monoclinic Tl3UGe2Se6 [No. 12]; r2SCAN+rVV10; electron DOS mass mde 3.9 mₑ; electron effective density of states (Nc) at 300 K 1.9e+20 per cm³; E(next same-spin CB) − E(lowest CB) 0.01 eV; effective hole mass 0.80 mₑ; hole density-of-states effective mass 2.3 mₑ; valence band effective density of states Nv at 300 K 8.7e+19 per cm³
Fe4OF7 [P21]; r2SCAN+U; electron DOS mass mde 37 mₑ; electron effective density of states (Nc) at 300 K 5.6e+21 per cm³; E(next same-spin CB) − E(lowest CB) 0.01 eV; effective hole mass 31 mₑ; hole density-of-states effective mass 23 mₑ; valence band effective density of states Nv at 300 K 2.7e+21 per cm³
C17H20O [Cc]; r2SCAN+rVV10; electron DOS mass mde 13 mₑ; electron effective density of states (Nc) at 300 K 1.2e+21 per cm³; energy separation between the two lowest conduction bands 0.00 eV; effective hole mass 22 mₑ; hole density-of-states effective mass 11 mₑ; valence band effective density of states Nv at 300 K 9.4e+20 per cm³
C14H8I2N4 [P21/c]; r2SCAN+rVV10; electron DOS mass mde 7.0 mₑ; electron effective density of states (Nc) at 300 K 4.6e+20 per cm³; energy separation between the two lowest conduction bands 0.00 eV; effective hole mass 8.4 mₑ; hole density-of-states effective mass 12 mₑ; valence band effective density of states Nv at 300 K 1.1e+21 per cm³
BaSi6N8 [Imm2]; r2SCAN; electron DOS mass mde 2.0 mₑ; electron effective density of states (Nc) at 300 K 7e+19 per cm³; energy separation between the two lowest conduction bands 0.88 eV; effective hole mass 1.8 mₑ; hole density-of-states effective mass 4.0 mₑ; valence band effective density of states Nv at 300 K 2e+20 per cm³
Er2CdS4 [Fd-3m]; r2SCAN; electron DOS mass mde 0.26 mₑ; electron effective density of states (Nc) at 300 K 3.4e+18 per cm³; energy separation between the two lowest conduction bands 1.15 eV; effective hole mass 1.0 mₑ; hole density-of-states effective mass 2.6 mₑ; valence band effective density of states Nv at 300 K 1.1e+20 per cm³
monoclinic LiBaGdS3 [No. 12]; r2SCAN; electron DOS mass mde 0.50 mₑ; electron effective density of states (Nc) at 300 K 8.9e+18 per cm³; E(next same-spin CB) − E(lowest CB) 0.75 eV; effective hole mass 2.0 mₑ; hole density-of-states effective mass 2.5 mₑ; valence band effective density of states Nv at 300 K 1e+20 per cm³
C11H10N4O [Aea2]; r2SCAN+rVV10; electron DOS mass mde 4.4 mₑ; electron effective density of states (Nc) at 300 K 2.3e+20 per cm³; energy separation between the two lowest conduction bands 0.00 eV; effective hole mass 3.3 mₑ; hole density-of-states effective mass 6.7 mₑ; valence band effective density of states Nv at 300 K 4.4e+20 per cm³
orthorhombic Tl3PaS4 [No. 65]; r2SCAN+rVV10; electron DOS mass mde 3.2 mₑ; electron effective density of states (Nc) at 300 K 1.4e+20 per cm³; energy separation between the two lowest conduction bands 0.10 eV; effective hole mass 0.59 mₑ; hole density-of-states effective mass 0.77 mₑ; valence band effective density of states Nv at 300 K 1.7e+19 per cm³
Ca2La4Ti5O18 [R-3m]; r2SCAN; electron DOS mass mde 3.6 mₑ; electron effective density of states (Nc) at 300 K 1.7e+20 per cm³; energy separation between the two lowest conduction bands 0.00 eV; effective hole mass 2.8 mₑ; hole density-of-states effective mass 3.8 mₑ; valence band effective density of states Nv at 300 K 1.9e+20 per cm³
monoclinic Na2CeBiS4 [No. 10]; r2SCAN; electron DOS mass mde 0.65 mₑ; electron effective density of states (Nc) at 300 K 1.3e+19 per cm³; E(next same-spin CB) − E(lowest CB) 0.41 eV; exchange splitting between the conduction band minima of the two spin channels 0.02 eV; hole density-of-states effective mass 16 mₑ; valence band effective density of states Nv at 300 K 1.5e+21 per cm³
orthorhombic Sr2GaAsTe5 [No. 36]; r2SCAN+rVV10; electron DOS mass mde 0.32 mₑ; electron effective density of states (Nc) at 300 K 4.5e+18 per cm³; energy separation between the two lowest conduction bands 0.18 eV; effective hole mass 0.39 mₑ; hole density-of-states effective mass 1.6 mₑ; valence band effective density of states Nv at 300 K 4.9e+19 per cm³
monoclinic CuSnF6 [No. 15]; r2SCAN; electron DOS mass mde 5.0 mₑ; electron effective density of states (Nc) at 300 K 2.8e+20 per cm³; E(next same-spin CB) − E(lowest CB) 0.01 eV; exchange splitting between the conduction band minima of the two spin channels 1.89 eV; effective hole mass 8.9 mₑ; hole density-of-states effective mass 5.1 mₑ
K2HgZn2H6 [P-1]; r2SCAN; electron DOS mass mde 1.6 mₑ; electron effective density of states (Nc) at 300 K 5.3e+19 per cm³; energy separation between the two lowest conduction bands 0.33 eV; effective hole mass 1.3 mₑ; hole density-of-states effective mass 3.2 mₑ; valence band effective density of states Nv at 300 K 1.4e+20 per cm³
monoclinic Li5PaO5 [No. 12]; r2SCAN; electron DOS mass mde 6.2 mₑ; electron effective density of states (Nc) at 300 K 3.9e+20 per cm³; energy separation between the two lowest conduction bands 0.62 eV; effective hole mass 2.2 mₑ; hole density-of-states effective mass 2.7 mₑ; valence band effective density of states Nv at 300 K 1.1e+20 per cm³
monoclinic Ca4Al2Si2O11 [No. 5]; r2SCAN; electron DOS mass mde 0.52 mₑ; electron effective density of states (Nc) at 300 K 9.4e+18 per cm³; energy separation between the two lowest conduction bands 0.33 eV; effective hole mass 2.6 mₑ; hole density-of-states effective mass 11 mₑ; valence band effective density of states Nv at 300 K 9.5e+20 per cm³
La3AgSiSe7 [P63]; r2SCAN; electron DOS mass mde 1.7 mₑ; electron effective density of states (Nc) at 300 K 5.5e+19 per cm³; energy separation between the two lowest conduction bands 0.35 eV; effective hole mass 1.6 mₑ; hole density-of-states effective mass 2.3 mₑ; valence band effective density of states Nv at 300 K 8.6e+19 per cm³
orthorhombic C2H6ClN5 [No. 19]; r2SCAN+rVV10; electron DOS mass mde 8.3 mₑ; electron effective density of states (Nc) at 300 K 6e+20 per cm³; energy separation between the two lowest conduction bands 0.00 eV; effective hole mass 10 mₑ; hole density-of-states effective mass 9.8 mₑ; valence band effective density of states Nv at 300 K 7.7e+20 per cm³
monoclinic C8H5Cl2NO [No. 14]; r2SCAN+rVV10; electron DOS mass mde 1.9 mₑ; electron effective density of states (Nc) at 300 K 6.4e+19 per cm³; energy separation between the two lowest conduction bands 0.16 eV; effective hole mass 2.8 mₑ; hole density-of-states effective mass 3.5 mₑ; valence band effective density of states Nv at 300 K 1.7e+20 per cm³
monoclinic C8H8OS2 [No. 4]; r2SCAN+rVV10; electron DOS mass mde 6.1 mₑ; electron effective density of states (Nc) at 300 K 3.8e+20 per cm³; energy separation between the two lowest conduction bands 0.10 eV; effective hole mass 2.4 mₑ; hole density-of-states effective mass 5.0 mₑ; valence band effective density of states Nv at 300 K 2.8e+20 per cm³
monoclinic C6H6Au2N4Sn [No. 15]; r2SCAN+rVV10; electron DOS mass mde 2.2 mₑ; electron effective density of states (Nc) at 300 K 8.1e+19 per cm³; energy separation between the two lowest conduction bands 0.44 eV; effective hole mass 0.66 mₑ; hole density-of-states effective mass 2.4 mₑ; valence band effective density of states Nv at 300 K 9.5e+19 per cm³
monoclinic Rb3Bi2PuS6 [No. 12]; r2SCAN+rVV10; electron DOS mass mde 8.7 mₑ; electron effective density of states (Nc) at 300 K 6.5e+20 per cm³; E(next same-spin CB) − E(lowest CB) 0.00 eV; hole density-of-states effective mass 19 mₑ; valence band effective density of states Nv at 300 K 2.1e+21 per cm³; separation of the two highest valence bands in the VBM spin channel 0.19 eV
layered LiCrO2 [R-3m]; r2SCAN+U; electron DOS mass mde 11 mₑ; electron effective density of states (Nc) at 300 K 9.4e+20 per cm³; E(next same-spin CB) − E(lowest CB) 0.00 eV; effective hole mass 3.7 mₑ; hole density-of-states effective mass 5.0 mₑ; valence band effective density of states Nv at 300 K 2.8e+20 per cm³
monoclinic LaBi3Fe4O12 [No. 6]; r2SCAN+U; electron DOS mass mde 4.5 mₑ; electron effective density of states (Nc) at 300 K 2.4e+20 per cm³; E(next same-spin CB) − E(lowest CB) 0.01 eV; effective hole mass 2.2 mₑ; hole density-of-states effective mass 3.7 mₑ; valence band effective density of states Nv at 300 K 1.8e+20 per cm³
Cs4PbO4 [P21/c]; r2SCAN+rVV10; electron DOS mass mde 0.53 mₑ; electron effective density of states (Nc) at 300 K 9.7e+18 per cm³; energy separation between the two lowest conduction bands 0.15 eV; effective hole mass 4.9 mₑ; hole density-of-states effective mass 5.1 mₑ; valence band effective density of states Nv at 300 K 2.9e+20 per cm³
orthorhombic CaAg2GeSe4 [No. 31]; r2SCAN+rVV10; electron DOS mass mde 0.20 mₑ; electron effective density of states (Nc) at 300 K 2.3e+18 per cm³; energy separation between the two lowest conduction bands 0.82 eV; effective hole mass 1.5 mₑ; hole density-of-states effective mass 2.7 mₑ; valence band effective density of states Nv at 300 K 1.1e+20 per cm³
monoclinic NH5VSe2O7 [No. 11]; r2SCAN+U; electron DOS mass mde 6.1 mₑ; electron effective density of states (Nc) at 300 K 3.8e+20 per cm³; E(next same-spin CB) − E(lowest CB) 0.02 eV; effective hole mass 12 mₑ; hole density-of-states effective mass 8.1 mₑ; valence band effective density of states Nv at 300 K 5.8e+20 per cm³
trigonal Na2SeF6 [No. 162]; r2SCAN; electron DOS mass mde 1.7 mₑ; electron effective density of states (Nc) at 300 K 5.6e+19 per cm³; energy separation between the two lowest conduction bands 0.54 eV; effective hole mass 4.2 mₑ; hole density-of-states effective mass 5.7 mₑ; valence band effective density of states Nv at 300 K 3.4e+20 per cm³
monoclinic RbBa(NH2)3 [No. 15]; r2SCAN; electron DOS mass mde 0.47 mₑ; electron effective density of states (Nc) at 300 K 8e+18 per cm³; energy separation between the two lowest conduction bands 1.79 eV; effective hole mass 5.1 mₑ; hole density-of-states effective mass 6.3 mₑ; valence band effective density of states Nv at 300 K 3.9e+20 per cm³
trigonal TiP2H8Br6 [No. 164]; r2SCAN+rVV10; electron DOS mass mde 11 mₑ; electron effective density of states (Nc) at 300 K 9e+20 per cm³; energy separation between the two lowest conduction bands 0.00 eV; effective hole mass 4.1 mₑ; hole density-of-states effective mass 7.7 mₑ; valence band effective density of states Nv at 300 K 5.3e+20 per cm³
TlCaAsCl6 [P312]; r2SCAN+rVV10; electron DOS mass mde 6.6 mₑ; electron effective density of states (Nc) at 300 K 4.3e+20 per cm³; energy separation between the two lowest conduction bands 0.00 eV; effective hole mass 1.2 mₑ; hole density-of-states effective mass 1.2 mₑ; valence band effective density of states Nv at 300 K 3.2e+19 per cm³
triclinic C10H15N5O2 [No. 2]; r2SCAN+rVV10; electron DOS mass mde 9.8 mₑ; electron effective density of states (Nc) at 300 K 7.7e+20 per cm³; energy separation between the two lowest conduction bands 0.29 eV; effective hole mass 3.9 mₑ; hole density-of-states effective mass 3.4 mₑ; valence band effective density of states Nv at 300 K 1.6e+20 per cm³